| compound | symmetry | theory | result |
|---|---|---|---|
| Y5AsP4 | Immm, #71 | r²SCAN | unscreened Drude plasma energy 1.72 eV; lowest plasmon excitation energy 10.95 eV; solar absorptance α_s (opaque) 63 %; VLT (10 nm film) 41 %; width of the hyperbolic frequency range 0.00 eV; ⟨ε_2^inter⟩ (800–2500 nm) 6.1 |
| LaRh2Ga3 | Cmcm | r²SCAN | unscreened Drude plasma energy 3.97 eV; lowest unscreened intraband plasma energy over electric-field directions 3.66 eV; lowest plasmon excitation energy 13.96 eV; LSPR quality factor −ε′/ε″ (λ = 633 nm) 0.27; solar absorptance α_s (opaque) 42 %; VLT (10 nm film) 32 % |
| La2Pd3Ga4Al | P-4m2, #115 | r²SCAN | unscreened Drude plasma energy 4.22 eV; lowest unscreened intraband plasma energy over electric-field directions 2.78 eV; lowest plasmon excitation energy 13.14 eV; LSPR quality factor −ε′/ε″ (λ = 633 nm) 0.37; solar absorptance α_s (opaque) 38 %; VLT (10 nm film) 31 % |
| Y2CSb | P63/mmc, #194 | r²SCAN | unscreened Drude plasma energy 4.42 eV; lowest unscreened intraband plasma energy over electric-field directions 0.80 eV; lowest plasmon excitation energy 15.54 eV; solar absorptance α_s (opaque) 47 %; width of the hyperbolic frequency range 0.71 eV |
| Ti3Pd5 | P4/mmm | r²SCAN | unscreened Drude plasma energy 3.76 eV; lowest unscreened intraband plasma energy over electric-field directions 2.69 eV; lowest plasmon excitation energy 10.89 eV; solar absorptance α_s (opaque) 48 %; VLT (10 nm film) 20 %; width of the hyperbolic frequency range 0.00 eV |
| Tl3Au2Br7 | I4/mmm | r²SCAN+rVV10 | unscreened Drude plasma energy 2.89 eV; lowest unscreened intraband plasma energy over electric-field directions 0.17 eV; lowest plasmon excitation energy 1.60 eV; spectral width of the transmission window above the plasmon 0.58 eV; solar absorptance α_s (opaque) 62 %; VLT (10 nm film) 86 % |
| LiPaIr | P4/nmm, #129 | r²SCAN | unscreened Drude plasma energy 4.01 eV; lowest unscreened intraband plasma energy over electric-field directions 1.12 eV; lowest plasmon excitation energy 15.21 eV; solar absorptance α_s (opaque) 50 %; VLT (10 nm film) 28 %; width of the hyperbolic frequency range 0.32 eV |
| YNiSn | P-62m, #189 | r²SCAN | unscreened Drude plasma energy 2.87 eV; lowest unscreened intraband plasma energy over electric-field directions 2.38 eV; lowest plasmon excitation energy 14.38 eV; LSPR quality factor −ε′/ε″ (λ = 633 nm) 0.09; solar absorptance α_s (opaque) 46 %; VLT (10 nm film) 28 % |
| CuAmSe2 | P3m1 | r²SCAN | unscreened Drude plasma energy 2.58 eV; lowest unscreened intraband plasma energy over electric-field directions 1.93 eV; lowest plasmon excitation energy 15.38 eV; solar absorptance α_s (opaque) 72 %; VLT (10 nm film) 70 %; width of the hyperbolic frequency range 0.00 eV |
| BaTeSe | Imm2, #44 | r²SCAN+rVV10 | unscreened Drude plasma energy 3.55 eV; lowest unscreened intraband plasma energy over electric-field directions 0.22 eV; lowest plasmon excitation energy 10.62 eV; onset of interband transitions 0.98 eV; solar absorptance α_s (opaque) 62 %; VLT (10 nm film) 70 % |
| LaYRhZn | F-43m | r²SCAN | unscreened Drude plasma energy 4.71 eV; lowest plasmon excitation energy 11.05 eV; LSPR quality factor −ε′/ε″ (λ = 633 nm) 0.07; solar absorptance α_s (opaque) 42 %; VLT (10 nm film) 38 %; ⟨ε_2^inter⟩ (800–2500 nm) 35 |
| MgRhCuGa | Pmmm, #47 | r²SCAN | unscreened Drude plasma energy 6.42 eV; lowest unscreened intraband plasma energy over electric-field directions 5.06 eV; lowest plasmon excitation energy 16.40 eV; LSPR quality factor −ε′/ε″ (λ = 633 nm) 0.49; solar absorptance α_s (opaque) 36 %; VLT (10 nm film) 45 % |
| Ba2AuAs3 | Fmmm, #69 | r²SCAN+rVV10 | unscreened Drude plasma energy 2.43 eV; lowest unscreened intraband plasma energy over electric-field directions 1.44 eV; lowest plasmon excitation energy 10.93 eV; solar absorptance α_s (opaque) 59 %; VLT (10 nm film) 31 %; width of the hyperbolic frequency range 0.00 eV |
| AlB2-type YB2 | P6/mmm | r²SCAN | unscreened Drude plasma energy 5.21 eV; lowest unscreened intraband plasma energy over electric-field directions 4.80 eV; lowest plasmon excitation energy 1.31 eV; spectral width of the transmission window above the plasmon 0.00 eV; solar absorptance α_s (opaque) 54 %; VLT (10 nm film) 48 % |
| LaCo2 | P6/mmm, #191 | r²SCAN | unscreened Drude plasma energy 2.22 eV; lowest unscreened intraband plasma energy over electric-field directions 1.21 eV; lowest plasmon excitation energy 11.29 eV; solar absorptance α_s (opaque) 43 %; VLT (10 nm film) 15 %; width of the hyperbolic frequency range 0.00 eV |
| Mg2Pd | Fd-3m, #227 | r²SCAN | unscreened Drude plasma energy 4.45 eV; LSPR quality factor −ε′/ε″ (λ = 633 nm) 1.2; solar absorptance α_s (opaque) 24 %; VLT (10 nm film) 36 %; ⟨ε_2^inter⟩ (800–2500 nm) 40 |
| AgSe2 | Pa-3 | r²SCAN | unscreened Drude plasma energy 4.00 eV; lowest plasmon excitation energy 1.70 eV; spectral width of the transmission window above the plasmon 0.00 eV; solar absorptance α_s (opaque) 57 %; VLT (10 nm film) 67 %; ⟨ε_2^inter⟩ (800–2500 nm) 8.4 |
| Pd5TlAs | P4/mmm, #123 | r²SCAN | unscreened Drude plasma energy 3.19 eV; lowest unscreened intraband plasma energy over electric-field directions 3.03 eV; LSPR quality factor −ε′/ε″ (λ = 633 nm) 0.27; solar absorptance α_s (opaque) 37 %; VLT (10 nm film) 21 %; width of the hyperbolic frequency range 0.00 eV |
| BaMg2GaGe | I4mm, #107 | r²SCAN | unscreened Drude plasma energy 3.69 eV; lowest unscreened intraband plasma energy over electric-field directions 2.80 eV; lowest plasmon excitation energy 11.73 eV; LSPR quality factor −ε′/ε″ (λ = 633 nm) 0.02; solar absorptance α_s (opaque) 49 %; VLT (10 nm film) 31 % |
| Hf2CuZn3 | Pmm2, #25 | r²SCAN | unscreened Drude plasma energy 4.83 eV; lowest unscreened intraband plasma energy over electric-field directions 4.01 eV; lowest plasmon excitation energy 15.82 eV; LSPR quality factor −ε′/ε″ (λ = 633 nm) 0.23; solar absorptance α_s (opaque) 44 %; VLT (10 nm film) 33 % |
| SrPtSn3 | I4mm, #107 | r²SCAN | unscreened Drude plasma energy 4.24 eV; lowest unscreened intraband plasma energy over electric-field directions 3.83 eV; lowest plasmon excitation energy 12.36 eV; solar absorptance α_s (opaque) 41 %; VLT (10 nm film) 21 %; width of the hyperbolic frequency range 0.00 eV |
| ScMgCuGa | F-43m, #216 | r²SCAN | unscreened Drude plasma energy 5.49 eV; lowest plasmon excitation energy 13.43 eV; LSPR quality factor −ε′/ε″ (λ = 633 nm) 0.27; solar absorptance α_s (opaque) 42 %; VLT (10 nm film) 37 %; ⟨ε_2^inter⟩ (800–2500 nm) 24 |
| Sc4Ni2CuZn | R-3m, #166 | r²SCAN | unscreened Drude plasma energy 4.57 eV; lowest plasmon excitation energy 13.56 eV; solar absorptance α_s (opaque) 41 %; VLT (10 nm film) 43 %; width of the hyperbolic frequency range 0.00 eV; ⟨ε_2^inter⟩ (800–2500 nm) 18 |
| Cs3RbTl2F9 | P-3m1, #164 | r²SCAN | unscreened Drude plasma energy 1.63 eV; lowest unscreened intraband plasma energy over electric-field directions 0.12 eV; lowest plasmon excitation energy 1.15 eV; onset of interband transitions 4.73 eV; spectral width of the transmission window above the plasmon 3.57 eV; solar absorptance α_s (opaque) 85 % |